DFT results

Ti2Pd3Ag (P4mm) by LAK => cell volume V (Z = 1) 99.66 Å³
HfNb4 (R-3m, #166) by DFT (r2SCAN) => cell volume (hexagonal axes, Z = 3) 281.1 Å³
Ti4Pt5Al (P4/mmm, #123) by DFT (r2SCAN) => unit-cell volume (Z = 1) 155.3 Å³
Ta6OsSi2 (I4/mcm, #140) by DFT (PBE) => cell volume 605.9 Å³, number of formula units Z 4
GaAl2PAs2 (P3m1) by DFT (PBEsol) => cell volume (6 atoms) 131.9 Å³
YAgTe2 (R-3m) by DFT (r2SCAN) => unit-cell volume (hexagonal axes) 352.1 Å³, number of formula units Z 3
TiNbC (P3m1, #156) by PET-MAD-S 1.6 (machine-learned potential) => conventional cell volume 40.82 Å³, number of formula units Z 1, volume per atom 13.61 Å³
Y2CuLiC (P4/mmm, #123) by hybrid DFT (HSE06) => unit cell volume (5 atoms) 96.57 Å³
Li2HfBr6 (P-31m, #162) by vdW-DF => unit cell volume 263.5 Å³, number of formula units Z 1, volume per atom 29.28 Å³
Sn3S4Te2 (P3m1, #156) by PBE+D3(BJ) => volume of the conventional unit cell (Z = 1) 224.1 Å³
Bi2SbO2S2F (I4mm) by r2SCAN+rVV10 => cell volume V (16 atoms) 291.5 Å³
KSr3N6 (P4/nmm, #129) by r2SCAN+rVV10 => volume of the unit cell (20 atoms) 381.0 Å³
SiGe8C (R3m, #160) by DFT (r2SCAN) => volume of the unit cell (hexagonal axes) 611.9 Å³, number of atoms in the cell 30
Lu2TiO5 (Cmcm, #63) by MACE-MPA-0+D3(BJ) (machine-learned potential) => unit cell volume (Z = 4) 442.0 Å³
Cd3Al2GaSb3Te3 (Cm) by hybrid DFT (HSE06) => volume of the conventional unit cell 767.0 Å³, number of atoms in the cell 24
C28H14I2N4 (P-1, #2) by r2SCAN+D3(BJ) => unit cell volume (48 atoms) 532.4 Å³
ordered Hf0.8Ti0.2SeTe (P3m1, #156) by rev-vdW-DF2 => cell volume V (15 atoms) 400.7 Å³
CsKAl2Te4 (C2, #5) by DFT (r2SCAN) => conventional cell volume 640.6 Å³, number of formula units Z 2, volume per atom 40.04 Å³
PbMg2N2 (P-3m1) by PBE+D3(BJ) => unit cell volume 71.92 Å³, number of atoms in the cell 5, volume per atom 14.38 Å³
TiSe (P-6m2) by DFT (r2SCAN) => volume of the unit cell (2 atoms) 34.20 Å³
BaHfAs2O8 (C2/m, #12) by r2SCAN+D3(BJ)-ATM => unit cell volume 375.8 Å³, number of formula units Z 2
Mg3ZrSc2Pd6 (Immm, #71) by DFT (r2SCAN) => volume of the unit cell 408.6 Å³, number of formula units Z 2
YIr (P6_3/mmc, #194) by DFT (r2SCAN) => volume of the conventional unit cell 91.48 Å³, number of formula units Z 2, volume per atom 22.87 Å³
Ga2GeSe (I-42d, #122) by PET-OMAD-S (machine-learned potential) => cell volume (16 atoms) 377.0 Å³, volume per atom 23.56 Å³